First-principles data

Compound & Symmetry & Theory & Magnetic moment per atom [μB per atom] \\
\hline
CrCo3Ni4 & I4/mmm & r²SCAN & 1.18 \\